Computed values

an estimate of the branch point (r²SCAN) run on orthorhombic In3GaN4 (Pmn2_1, orthorhombic) finished: E_CNL − EV = 1.42 eV